DFT results

| Crystal | Symmetry | Method | Result |
|---|---|---|---|
| K2 La2 O6 Zr1 | Cmcm, No. 63 | r2SCAN meta-GGA | volume of the unit cell (44 atoms) 830.7 Å³ |
| Cs2LiInBi2 | Ibam | r2SCAN+rVV10 | cell volume V (Z = 4) 915.1 Å³; volume per atom 38.13 Å³ |